compound  space group  system  functional  remark  result  measured
GaRh2Ir4Mo  P4/mmm, No. 123  -  PBEsol  -  incompressibility 316 GPa  -
PdPt2Ni2Ru  P4/mmm, No. 123  -  PET-OMat-S (machine-learned potential)  without LO-TO splitting  highest optical phonon frequency at Γ 233 1/cm  -
CuAl(001)/ScTe(10-13) interface  -  -  r²SCAN+rVV10  -  ideal work of separation 2.22 J/m^2; minimum atom–atom distance between film and substrate 2.51 Å; ΔΦ (film relative to the substrate) 1.41 eV  -
PdMoZr2  P4/mmm, No. 123  -  r2SCAN  -  electric field gradient Vzz at Zr 2.82 ×10²¹ V/m²; asymmetry parameter η of the Zr EFG tensor 0.00; size of the Zr NMR quadrupolar coupling CQ 12.0 MHz; highest pure quadrupole resonance frequency of zirconium 3.60 MHz; electric field gradient Vzz at Mo 8.58 ×10²¹ V/m²; asymmetry parameter η of the Mo EFG tensor 0.00  -
C14H14CdN4S2  P21/c, No. 14  -  r²SCAN+rVV10  -  ΔE_hull 207 meV per atom; cohesive energy of the solid 4.82 eV atom⁻¹; crystal density 1.76 g/cm³  -
EuSbO2I  Cmcm  -  r2SCAN  -  average Eu Bader charge 1.58 e; average Sb Bader charge 1.85 e; average O Bader charge -1.35 e; average I Bader charge -0.75 e  -
Hf2CoIrAs2  Pm  -  r2SCAN  -  ΔE_hull 26 meV per atom; cohesive energy of the solid 5.94 eV atom⁻¹; crystal density 12 g/cm³; formation energy with SOC -0.880 eV atom⁻¹  -
InCdAgPo3  C2221, No. 20  -  r²SCAN+rVV10  -  crystal density 7.21 g/cm³; energy above the convex hull of competing phases 43 meV per atom; cohesive energy of the solid 2.60 eV atom⁻¹; N(EF) 0.00 per eV per atom  -
MgVB4  Immm  -  r2SCAN  -  net spin moment 0.00 μB/atom  -
monoclinic tungsten trioxide-structured WO3(001) covered by Pt(001)  -  -  r²SCAN+rVV10  this method failed a lab check: a work of adhesion's change between two substrates  ideal work of separation 0.73 J/m^2; Wad (capped at 2γ_metal) 0.73 J/m^2; contact angle 135 degrees  -
ZrMgLi2S4  P2/m, No. 10  -  PBEsol  -  electron band mass 0.42 m₀  -
IrSrBa3O6(10-11) surface  R-3c, No. 167  top layer half a plane of Ba, then O, from the bulk band edges  r2SCAN  The ionisation energy lies outside the usual range, so it may be wrong  surface ionization potential 3.52 eV  -
TaSn2Tl2O5  P21/c, No. 14  -  r2SCAN  -  crystal density 8.59 g/cm³; energy above the convex hull of competing phases 30 meV per atom; cohesive energy of the solid 5.06 eV atom⁻¹; N(EF) 0.12 per eV per atom  -
Pd7Sc4Ge6  Im-3m, No. 229  -  r2SCAN  -  electric field gradient Vzz at Sc 4.95 ×10²¹ V/m²; asymmetry parameter η of the Sc EFG tensor 0.00; size of the Sc NMR quadrupolar coupling CQ 26.3 MHz; highest pure quadrupole resonance frequency of scandium 5.64 MHz; electric field gradient Vzz at Ge 4.16 ×10²¹ V/m²; asymmetry parameter η of the Ge EFG tensor 0.00  -
ZnFeC2O6  P-1, No. 2  -  HSE06  -  high-frequency relative permittivity 3.14; refractive index 1.77; refractive index anisotropy (Δn) 0.223; normal-incidence reflectivity from ε∞ 0.078; electronic polarizability αe 9.51 Å³ per formula unit  -
Mn5Cr3Ti4  Amm2, No. 38  -  r2SCAN  -  titanium 3d density of states at the Fermi energy per eV per titanium atom 0.57; chromium 3d density of states at the Fermi energy per eV per chromium atom 0.50; manganese 3d density of states at the Fermi energy per eV per manganese atom 0.47  -
Ni4Sr2GeSi  P-3m1, No. 164  -  r2SCAN  -  strontium 4d density of states at the Fermi energy per eV per strontium atom 0.31; nickel 3d density of states at the Fermi energy per eV per nickel atom 0.56; germanium 4s density of states at the Fermi energy per eV per germanium atom 0.023; germanium 4p density of states at the Fermi energy per eV per germanium atom 0.40; silicon 3p density of states at the Fermi energy per eV per silicon atom 0.40  -
FeB2 (iron diboride)  Pnma, No. 62  at T = 600 K  r2SCAN  -  frequency ω at which the normalized cumulative κL of 100 nm grains reaches 50% 210 1/cm; frequency ω at which the normalized cumulative κL of 100 nm grains reaches 90% 354 1/cm  -
GeSe2  P21/c  -  MACE-MPA-0+D3(BJ) (machine-learned potential)  -  volume 26.8 Å3/atom  -
AlCuSeS  Cc, No. 9  -  r2SCAN  -  ΔE_hull 5 meV per atom; cohesive energy of the solid 4.10 eV atom⁻¹; crystal density 4.20 g/cm³  -
GaCo3  Pmmn, No. 59  -  r2SCAN  -  incompressibility 191 GPa  -
W2Ag3Na3O6F6  R-3, No. 148  -  r2SCAN  -  average QTAIM atomic volume of Na 8.5 Å3; average QTAIM atomic volume of Ag 18.7 Å3; average QTAIM atomic volume of W 8.9 Å3; average QTAIM atomic volume of O 14.0 Å3; average QTAIM atomic volume of F 14.4 Å3  -
PdBaF5  P-1, No. 2  -  r2SCAN  -  ΔE_hull 2 meV per atom; cohesive energy of the solid 4.20 eV atom⁻¹; crystal density 5.42 g/cm³  -
antifluorite Rb2S  Fm-3m  -  HSEsol  -  formation energy per atom -1.12 eV atom⁻¹  formation enthalpy = -83.2 kcal/mol (298 K)